DFT results

Q: What does r²SCAN+rVV10 give for MgS3Te (No. 173) (remark: without LO-TO splitting)?
A: The highest zone-center phonon is 366 cm⁻¹.

Q: What does r²SCAN+U give for AgBCu5Ge5O18 (No. 1)?
A: The largest atomic moment is 0.69 μB, the magnetisation is 0.00 T and the lead of parallel spins over the best other order is -21.9 meV per magnetic atom.